DFT results

| formula | symmetry | method | remark | result |
|---|---|---|---|---|
| cubic Li₂NaSb | Fm3̄m | PET-MAD-S 1.6+D3(BJ) (machine-learned potential) | - | unit cell volume 299.8 Å³; number of formula units Z 4 |
| monoclinic In₂B₃N₅ | C2 | LDA | doubtful: it relaxed to a cell whose proportions differ from the given one's by over 8% | unit cell volume 183.5 Å³; number of formula units Z 2 |
| PbHfO3 | R3m | PBE | - | unit cell volume (hexagonal axes, 15 atoms) 219.1 Å³; volume per atom 14.61 Å³ |
| tetragonal HgCaF₄ | P4/mmm | PET-OMAD-S (machine-learned potential) | - | unit cell volume (Z = 1) 82.41 Å³; volume per atom 13.74 Å³ |